Q: What does DFT-r2SCAN give for UGa3 in Pm-3m?
A: The cell volume is 77.08 Å³ and the number of atoms in the cell is 4.

Task: estimate the DFT-PBEsol result for Ba2RuPbO6 in P4/mmm.
Answer: conventional cell volume (10 atoms) 146.5 Å³

Task: estimate the SevenNet-0 (machine-learned potential) result for Rb2SrZn2S4 in C2/m.
Answer: cell volume V (Z = 2) 493.1 Å³ and volume per atom 27.39 Å³

Q: What does DFT-r2SCAN give for PtBeSi in F-43m?
A: The conventional cell volume is 171.5 Å³, the number of atoms in the cell is 12 and the volume per atom is 14.29 Å³.

Q: What does DFT-PBE give for ZrCrNi2B2 in P-62m?
A: The cell volume (Z = 3) is 194.8 Å³.

Task: estimate the DFT-PBEsol result for CuGaI4 in I-4.
Answer: volume of the conventional unit cell (12 atoms) 425.4 Å³

Q: What does PET-OMAD-S (machine-learned potential) give for Nb3Mo3C4 in P4mm?
A: The unit cell volume is 119.8 Å³, the number of atoms in the cell is 10 and the volume per atom is 11.98 Å³.

Task: estimate the MACE-MPA-0 (machine-learned potential) result for rocksalt thorium monoantimonide.
Answer: cell volume (Z = 4) 259.0 Å³

Task: estimate the MACE-MPA-0 (machine-learned potential) result for Cu8PdPt in P4/m.
Answer: volume of the unit cell (10 atoms) 127.8 Å³

Q: What does DFT-r2SCAN give for BaHf2S4 in P2/m?
A: The unit-cell volume (7 atoms) is 172.0 Å³.

Task: estimate the DFT-r2SCAN result for Cs2Ga2Te3Se in Imm2.
Answer: unit-cell volume 662.6 Å³ and number of formula units Z 2

Task: estimate the PET-OMat-S (machine-learned potential) result for In2GaSbN4 in Cm.
Answer: conventional cell volume (Z = 2) 248.4 Å³

Task: estimate the DFT-HSE06 result for Au7Al in Fm-3m.
Answer: volume of the conventional unit cell 552.5 Å³ and number of formula units Z 4

Task: estimate the SevenNet-0 (machine-learned potential) result for fcc gold.
Answer: cell volume (4 atoms) 72.58 Å³ and volume per atom 18.14 Å³

Q: What does DFT-r2SCAN give for HfFe6Ga6 in Immm?
A: The cell volume V is 359.6 Å³, the number of formula units Z is 2 and the volume per atom is 13.83 Å³.

Task: estimate the MACE-MPA-0 (machine-learned potential) result for PdPtGeSi in Pmn21.
Answer: volume of the conventional unit cell 126.3 Å³ and number of formula units Z 2

Task: estimate the DFT-r2SCAN result for Zn2SO in Pm.
Answer: unit cell volume (12 atoms) 183.2 Å³

Task: estimate the DFT-PBEsol result for Li2RaGeSe4 in I-42m.
Answer: unit cell volume (Z = 2) 415.6 Å³

Q: What does SevenNet-l3i5 (machine-learned potential) give for Ba2CdO3 in I4/mmm?
A: The cell volume is 238.4 Å³ and the number of formula units Z is 2.

Q: What does r2SCAN+rVV10 give for Hg3As2O6 in P-31m?
A: The unit cell volume (11 atoms) is 209.9 Å³ and the volume per atom is 19.08 Å³.

Task: estimate the DFT-PBEsol result for CaCuSb in P4/nmm.
Answer: cell volume (Z = 2) 132.7 Å³

Q: What does DFT-r2SCAN give for Ta12C11As2 in P-3m1?
A: The conventional cell volume is 313.8 Å³ and the number of formula units Z is 1.

Task: estimate the PET-OMAD-S (machine-learned potential) result for Zr5MoC2N4 in P-6m2.
Answer: unit cell volume 140.1 Å³ and number of atoms in the cell 12

Q: What does PW91 give for half-Heusler ZrPdSn?
A: The unit cell volume (Z = 4) is 261.5 Å³.

Q: What does DFT-r2SCAN give for zinc germanium nitride (ZnGeN2) in R3m?
A: The volume of the conventional unit cell (hexagonal axes) is 138.4 Å³ and the number of atoms in the cell is 12.

Task: estimate the HSE06+D3 result for In2TeSe in P3m1.
Answer: conventional cell volume 266.2 Å³ and number of formula units Z 2

Q: What does DFT-r2SCAN give for CaBiSe3 in C2/m?
A: The unit cell volume (Z = 4) is 627.4 Å³.

Q: What does DFT-r2SCAN give for potassium metatitanate (K2TiO3) in Cmc21?
A: The cell volume V (Z = 4) is 457.0 Å³.

Task: estimate the DFT-r2SCAN result for Na5CuF8 in Cmmm.
Answer: volume of the conventional unit cell 384.4 Å³ and number of atoms in the cell 28

Task: estimate the DFT-r2SCAN result for ZrAgIn2 in P4/mmm.
Answer: cell volume V (Z = 1) 83.12 Å³

Task: estimate the DFT-r2SCAN result for Sc6Ir5Pt in Cmmm.
Answer: volume of the unit cell 402.5 Å³ and number of atoms in the cell 24

Task: estimate the DFT-PBEsol result for WAl in Fd-3m.
Answer: unit cell volume 239.0 Å³, number of formula units Z 8 and volume per atom 14.94 Å³